Computed values

* Ga2Te3 (gallium(III) telluride) (space group Imm2), electrons: r²SCAN + SOC (remark: The undoped crystal's own electrons and holes change the coefficient by 10 μV/K or more up to 10¹⁸ per cm³ at 600 K and up to 10¹⁹ at 900 K, and the second set's often at heavier doping and lower temperature too. Those values hang on the gap, and on giving electrons and holes the same relaxation time. r2SCAN usually makes a gap too narrow. HSE06 gives these bands a gap of 0.92 eV) thermopower at 900 K for a doping level of 1e+18 cm⁻³ -182 μV K⁻¹, thermopower at 900 K for a doping level of 1e+19 cm⁻³ -349 μV K⁻¹, thermopower at 900 K for a doping level of 1e+20 cm⁻³ -273 μV K⁻¹, thermopower at 900 K for a doping level of 1e+21 cm⁻³ -118 μV K⁻¹
* Au1 Si1 U1 (space group P-6m2): r²SCAN L* value 74, CIE 1976 a* coordinate 2, CIE b* 4, C*_ab 4
* Li3 S3 Sc2 Te3 Y1 (space group P31m): GGA-PBEsol lowest zone-center optical phonon frequency (negative if imaginary) 58.59 cm⁻¹
* Co4 Nb1 Sc1 (space group F-43m): r²SCAN logarithmic volume derivative of the magnetic moment 1.79, hydrostatic bulk modulus 173 GPa